Simulation summary

At the optB86b-vdW level, Bi2InAlSe5 (P3m1) shows a total magnetic moment of 0.00 μB per formula unit.

At the r2SCAN+rVV10 level, IrO₂H (Pmn2₁) shows a total magnetic moment of 0.00 μB per formula unit.

At the PBE+U level, Ni₃FeAgLiO₈ (R3m) (remark: another spin order may be lower) shows a total magnetic moment of 6.00 μB per formula unit.

At the DFT-r2SCAN level, Be₄O₇Se (P1) shows a total magnetic moment of 0.00 μB per formula unit.

At the r2SCAN+rVV10 level, sodium cadmium vanadium sulfide (Na₃Cd₄VS₈) (P-4) shows a total magnetic moment of 0.00 μB per formula unit.

At the r2SCAN+rVV10 level, Cs₂SbBr₂Cl₄ (P4/mmm) (remark: the magnetic order is undecided) shows a total magnetic moment of 0.31 μB per formula unit.

At the LDA (VWN) level, cobalt silicide (Co₃Si) (Pm-3m) shows a total magnetic moment of 1.39 μB per formula unit.

At the r2SCAN+U level, lanthanum iron chromium oxide (La₂FeCrO₆) (P2₁/c) shows a total magnetic moment of 2.0 μB per formula unit.

According to DFT-r2SCAN, lutetium mercury nitride (Lu₃HgN) (Pm-3m) has a total magnetic moment of 0.00 μB per formula unit.

According to DFT-r2SCAN, scandium molybdenum oxide (ScMo₂O₆) (P2₁/c) (remark: the magnetic order is undecided) has a total magnetic moment of 0.00 μB per formula unit.

At the r2SCAN+rVV10 level, SbAs₂I₉ (P3) shows a total magnetic moment of 0.00 μB per formula unit.

At the PBEsol+U level, cerium iridium palladium silicide (Ce₂Ir₃PdSi₄) (P-4m2) (remark: another spin order may be lower) shows a total magnetic moment of 0.77 μB per formula unit.

According to DFT-HSE06, actinium germanide (Ac₅Ge₈) (Fdd2) has a total magnetic moment of 0.00 μB per formula unit.

According to DFT-r2SCAN, silver tetraiodomercurate (Pmn2₁) has a total magnetic moment of 0.00 μB per formula unit.

According to DFT-PBEsol, Sr2CaSe (P4/nmm) has a total magnetic moment of 0.37 μB per formula unit.

At the BLYP level, iron disilicide (Cmce) shows a total magnetic moment of 0.00 μB per formula unit.

According to DFT-r2SCAN, potassium copper arsenide (KCu₂As₄) (Fddd) has a total magnetic moment of 0.00 μB per formula unit.

At the DFT-r2SCAN level, calcium nickel germanide (CaNiGe) (Pnma) shows a total magnetic moment of 0.00 μB per formula unit.

According to DFT-PBE, K2NaCuF6 (Fm-3m) has a total magnetic moment of 0.00 μB per formula unit.

According to r2SCAN+SOC, MnRh2Ga4 (P4/mmm) has a total magnetic moment of 0.00 μB per formula unit.

According to r2SCAN+U, manganese iridium oxide (Mn₂IrO₆) (P-42₁m) (remark: the magnetic order is undecided) has a total magnetic moment of 0.1 μB per formula unit.

According to DFT-r2SCAN, potassium hafnium tantalum nitride (K₃Hf₄Ta₂N₉) (C2/m) has a total magnetic moment of 0.00 μB per formula unit.

According to PBE+U, LiCoZr2F11 (C2/m) (remark: another spin order may be lower) has a total magnetic moment of 3.0 μB per formula unit.

At the rVV10 level, pyrite-type NiSe2 (Pa-3) shows a total magnetic moment of 0.00 μB per formula unit.